Calculated properties

Calculations on Cs2KScBi2 in Ibam with r2SCAN+rVV10 yield an energy above hull of 0.0 meV/atom, a cohesive energy of 2.67 eV/atom, a density of 4.83 g/cm³ and a formation energy with spin-orbit coupling of -0.693 eV/atom.
Calculations on BaAg2TiF8 in P2/m with DFT (r2SCAN) yield an energy above hull of 79 meV/atom, a cohesive energy of 4.58 eV/atom and a density of 4.87 g/cm³.
With r2SCAN+rVV10, we obtain for monoclinic PtGeS3 in C2/m an energy above hull of 52 meV/atom, a cohesive energy of 4.32 eV/atom, a density of 5.60 g/cm³ and a formation energy with spin-orbit coupling of -0.429 eV/atom.
With r2SCAN+rVV10, we obtain for rhombohedral InSbO3 in R-3 an energy above hull of 59 meV/atom, a cohesive energy of 4.42 eV/atom, a density of 5.68 g/cm³ and a formation energy with spin-orbit coupling of -1.614 eV/atom.
Calculations on monoclinic AgCdCl4 in P2_1/c with r2SCAN+rVV10 yield an energy above hull of 17 meV/atom, a cohesive energy of 2.61 eV/atom and a density of 4.18 g/cm³.
With r2SCAN+rVV10, we obtain for triclinic C2H20CuLi2N6O22P6 in P-1 an energy above hull of 39 meV/atom, a cohesive energy of 4.48 eV/atom and a density of 2.16 g/cm³.
Calculations on orthorhombic SrSn2Se3 in Pmc2_1 with r2SCAN+rVV10 yield an energy above hull of 108 meV/atom, a cohesive energy of 3.84 eV/atom, a density of 5.53 g/cm³ and a formation energy with spin-orbit coupling of -1.000 eV/atom.
Calculations on orthorhombic CsTmCdTe3 in Cmcm with r2SCAN+rVV10 (remark: 4f levels left out) yield an energy above hull of 0.0 meV/atom, a density of 6.08 g/cm³ and a formation energy with spin-orbit coupling of -1.268 eV/atom. Experimentally, CsTmCdTe3 (Cmcm) has a density of 6.036 g/cm³ (orthorhombic, X-ray density).
Calculations on triclinic CsPuHCl6 in P1 with r2SCAN+U yield an energy above hull of 39 meV/atom and a density of 3.26 g/cm³.
Calculations on tetragonal Ba4Fe2S4I5 in I4/m with r2SCAN+rVV10 yield an energy above hull of 0.0 meV/atom, a cohesive energy of 4.34 eV/atom, a density of 4.86 g/cm³ and a formation energy with spin-orbit coupling of -1.772 eV/atom.
With DFT (r2SCAN), we obtain for NaSr2AcO4 in P2/m an energy above hull of 49 meV/atom, a cohesive energy of 5.28 eV/atom, a density of 5.89 g/cm³ and a formation energy with spin-orbit coupling of -2.837 eV/atom.
Calculations on monoclinic Ca3SnSi2O9 in P2_1/c with DFT (r2SCAN) yield an energy above hull of 0.0 meV/atom, a cohesive energy of 5.99 eV/atom, a density of 3.79 g/cm³ and a formation energy with spin-orbit coupling of -3.028 eV/atom.